DFT results

Q: What does DFT-r2SCAN give for CuAu6In2 [P42/mnm]?
A: The maximum ρλ over the transport axes is 13.3 ×10⁻¹⁶ Ω m².

Experimentally, unstrained ZnS (cubic, F-43m) has an electronic permittivity of 5.1 (298 K). Experimentally, unstrained ZnS (wurtzite, P63mc) has a size of the birefringence of 0.004 (single crystal, at 1400 nm). Experimentally, unstrained ZnS (zincblende, F-43m) has a refractive index of 2.37 (average index).
Q: What does DFT-PBEsol give for ZnS [P3m1] (+0.8% biaxial strain in the (0001) plane)?
A: The wavenumber of the lowest-lying optical phonon at the Brillouin zone centre (negative if imaginary) is 33.26 cm^-1, the ε_∞ (isotropic average) is 6.062, the orientationally averaged refractive index in the long-wavelength limit is 2.462 and the Δn (n_e − n_o) is -0.001.